Simulation summary

At the DD-RSH-CAM level, K on Ba's site in Ba2SiSe4 (space group P21/m) (site 2e at 0.3 0.25 0.58) (remark: further charges may be stable) shows a (0/−) defect level above the top of the valence band of 0.63 eV and a (0/−) defect level below the bottom of the conduction band of 3.19 eV. At the PBEsol level, monoclinic FeCoPt<sub>5</sub>Ni<sub>3</sub> (space group Cm) shows a crystallographic density D<sub>x</sub> of 16.21 g/cc, an average nearest-neighbor distance of 2.605 Å, a unit-cell parameter a of 8.151 Å, a lattice constant b of 3.794 Å, a unit-cell parameter c of 8.399 Å and a conventional-cell β of 92.38 °. According to HSE06+SOC, the In<sub>0.125</sub>Al<sub>0.6875</sub>Ga<sub>0.1875</sub>N/GaN heterojunction, pseudomorphic on In<sub>0.1875</sub>Ga<sub>0.8125</sub>N(0001) has a barrier height for electrons going from In<sub>0.125</sub>Al<sub>0.6875</sub>Ga<sub>0.1875</sub>N to GaN of -0.435 eV and a calculated E<sub>g</sub>(GaN) of 2.93 eV. At the r²SCAN level, orthorhombic V<sub>4</sub>CrRh (space group Cmmm) (remark: metallic, and in good metals electrons carry most of the heat) shows a bulk/shear modulus ratio of 1.70, a longitudinal sound velocity v<sub>L</sub> of 6.22 km/s, a shear sound velocity of 3.57 km/s, a mean sound velocity v<sub>m</sub> of 3.96 km/s, a Debye temperature of 502 K and a minimal lattice thermal conductivity (k<sub>min</sub>) of 1.3 W m-1 K-1. At the PBEsol level, Ba3Y4O9 (space group R3) shows a ΔH<sub>f</sub> of -3.26 eV per atom. At the r²SCAN level, Sc6SeO12 (space group R-3) shows a number of electrons in occupied 3d states per Sc atom of 1.2, a mean energy of the filled scandium 3d states measured from the valence band edge of -2.37 eV, a number of electrons in occupied 4p states per Se atom of 1.4, a mean energy of the filled selenium 4p states measured from the valence band edge of -6.05 eV, a number of electrons in occupied 2p states per O atom of 4.9 and a mean energy of the filled oxygen 2p states measured from the valence band edge of -1.99 eV. At the r²SCAN level, MgHfZr2 (space group P4/mmm) shows a mean atomic volume of 22.9 A^3/atom. At the r2SCAN+rVV10 level, trigonal BaZn<sub>3</sub>S<sub>4</sub> (space group P3<sub>1</sub>21) shows a crystallographic density D<sub>x</sub> of 4.29 g/cc, an energy above the convex hull of competing phases of 42 meV atom⁻¹ and an atomization energy per atom of 3.76 eV per atom. According to r2SCAN+rVV10, indium tin gallium oxide glass (Sn/(In+Sn+Ga) = 0.36, Ga/(In+Sn+Ga) = 0.15) (remark: a learned potential made the glass) has a dens. of 6.614 g/cc, a Young's modulus (Y) of 118.365 GPa, an average cation coordination number of 5.604, a mean bond distance of 2.094 Å and a ΔE<sub>f</sub> of -1.807 eV per atom. According to LDA, tetragonal LiSrAl<sub>3</sub> (space group I-4m2) has a mean atomic volume of 21.4 A^3/atom. At the r²SCAN level, tetragonal K<sub>2</sub>TlAlO<sub>4</sub> (space group I-4) shows a m<sub>e</sub>* (DOS) of 0.53 m_0, an effective conduction band density of states (300 K) of 9.7e+18 per cm³, an energy of the next conduction band above the lowest one of 4.41 eV, an effective mass (holes) of 12 m_0, a hole DOS effective mass of 27 m_0 and a N<sub>v</sub> at 300 K of 3.4e+21 per cm³. At the r²SCAN level, rhombohedral BaAg<sub>2</sub>Ga (space group R-3m) shows a NN Ag–Ga separation of 2.71 Å and a NN Ba–Ag separation of 3.38 Å. At the r2SCAN+rVV10 level, monoclinic MgCdInCl<sub>5</sub> (space group C2/c) shows a NN Mg–Cl separation of 2.45 Å, a NN Cd–Cl separation of 2.47 Å and a NN In–Cl separation of 2.97 Å. At the r2SCAN with HSE06's opening level, the amorphous SiO<sub>2</sub>/largely crystalline HfO<sub>2</sub> stack with an Pb–Ta oxide layer, 75% Pb and 25% Ta (remark: a learned potential made the glass) shows a calculated E<sub>g</sub>(slab) of 4.112 eV. At the r2SCAN with HSE06 band edges level, a Li-on-Ca substitution in double perovskite Ca<sub>2</sub>MgWO<sub>6</sub> shows a number of unpaired electrons in the +1 charge state of 0.00, a number of unpaired electrons in the 0 charge state of 1 and a number of unpaired electrons in the -1 charge state of 0.00. According to rMS-RPBEl, CrB-type NiB has a DOS near E<sub>F</sub> (about ±0.4 eV) of 0.298 states/eV per atom.